Calculated properties

compound, symmetry, system, method, remark, result
La3Sn2, P4/mbm, -, DFT-r2SCAN, -, density 6.44 g/cm^3
amorphous 69HfO2·17Al2O3·14ZrO2, -, -, r²SCAN+rVV10, a learned potential made the glass, density 7.534 g/cm^3; E 149.208 GPa; average cation CN 5.947; average distance between bonded atoms 2.047 Å; per-atom formation energy -3.580 eV per atom
Tb3Se4, I-43d, -, r²SCAN+rVV10, -, density 8.09 g/cm^3; energy relative to competing phases 84 meV atom⁻¹; N(EF) 0.65 per eV per atom
amorphous In13Ge15Se72, -, -, r²SCAN+rVV10, a learned potential made the glass, density 4.61 g/cm^3
InCu6Cd, P-6m2, -, DFT-r2SCAN, -, "density 9.245 g/cm^3; mean nearest-neighbour (NN) spacing 2.582 Å; cell parameter a 5.392 Å; cell length c 4.341 Å; ⟨dNN⟩ (Cd site, 12-fold coordination) 2.710 Å"
Pd3Ca2, R-3m, -, r²SCAN+rVV10, -, density 6.34 g/cm^3; energy relative to competing phases 186 meV atom⁻¹; cohesive energy (E_coh) 4.04 eV per atom; N(EF) 0.48 per eV per atom
V3Te2Se4, P3m1, -, r²SCAN+rVV10, -, density 5.83 g/cm^3
Cs3ErF6, C2/m, -, r²SCAN+rVV10, -, density 4.94 g/cm^3; energy relative to competing phases -7 meV atom⁻¹
Sc3Se2S, Cmcm, -, DFT-r2SCAN, -, density 4.550 g/cm^3; mean nearest-neighbour (NN) spacing 2.666 Å; cell parameter a 11.27 Å; unit-cell edge length b 6.474 Å; cell length c 6.502 Å; mean interatomic distance between sulfur and its 6 nearest neighbouring atoms 2.644 Å
OsAl8Ca3O16, P1, -, DFT-r2SCAN, -, density 4.45 g/cm^3; energy relative to competing phases 139 meV atom⁻¹; cohesive energy (E_coh) 6.17 eV per atom
V2ScAgTe4, R3m, -, DFT-r2SCAN, -, density 6.06 g/cm^3; energy relative to competing phases 74 meV atom⁻¹; cohesive energy (E_coh) 3.88 eV per atom
Mg2CaSr7Ba2, I4mm, -, DFT-r2SCAN, -, density 2.670 g/cm^3; mean nearest-neighbour (NN) spacing 3.923 Å; cell parameter a 6.107 Å; cell length c 32.58 Å; mean interatomic distance between calcium and its 13 nearest neighbouring atoms 4.002 Å; mean interatomic distance between strontium and its 13 nearest neighbouring atoms 4.243 Å
Sc18Sn4N17, P-3m1, -, r²SCAN+rVV10, -, density 4.98 g/cm^3; energy relative to competing phases 17 meV atom⁻¹; cohesive energy (E_coh) 6.38 eV per atom; N(EF) 0.13 per eV per atom
D022-Mn3Ge, I4/mmm, -, DFT-r2SCAN, -, density 7.12 g/cm^3; energy relative to competing phases 7 meV atom⁻¹; cohesive energy (E_coh) 3.54 eV per atom
Ca2Bi2Se5, P-3m1, -, r²SCAN+rVV10, -, density 5.94 g/cm^3; energy relative to competing phases 15 meV atom⁻¹; cohesive energy (E_coh) 3.83 eV per atom
Nd2CoMnO6, P21/c, -, DFT-HSE06, -, density 7.19 g/cm^3
PdMn4Nb5, C2, -, DFT-r2SCAN, -, density 8.25 g/cm^3; energy relative to competing phases 47 meV atom⁻¹; cohesive energy (E_coh) 5.00 eV per atom; N(EF) 0.90 per eV per atom
TaB3, C2/m, -, DFT-r2SCAN, -, density 9.012 g/cm^3; mean nearest-neighbour (NN) spacing 1.884 Å; cell parameter a 8.391 Å; unit-cell edge length b 3.032 Å; cell length c 6.203 Å; lattice parameter β (conventional cell) 94.76 °
amorphous (In2O3)0.786(SnO2)0.214, -, -, r²SCAN+rVV10, a learned potential made the glass, density 6.798 g/cm^3; E 108.484 GPa; average cation CN 5.655; average distance between bonded atoms 2.148 Å; per-atom formation energy -1.778 eV per atom
amorphous Ge47Si13Sb9Te31, -, -, r²SCAN+rVV10, a learned potential made the glass, density 5.139 g/cm^3; E 41.984 GPa; average number of nearest neighbors per atom 3.293; average distance between bonded atoms 2.572 Å; per-atom formation energy 0.107 eV per atom
NiMg7O8, P4/mmm, -, r²SCAN+U, -, density 3.99 g/cm^3; energy relative to competing phases 1 meV atom⁻¹
TlTiVO5, P212121, -, r²SCAN+U, -, density 5.92 g/cm^3; energy relative to competing phases 30 meV atom⁻¹
CuNi3TbB, P6/mmm, -, DFT-r2SCAN, -, density 9.14 g/cm^3; energy relative to competing phases -41 meV atom⁻¹; N(EF) 0.49 per eV per atom
Cd3Ag4Li4, R-3m, no spin, DFT-r2SCAN, -, density 7.04 g/cm^3; cohesive energy (E_coh) 2.09 eV per atom; N(EF) 0.302 per eV per atom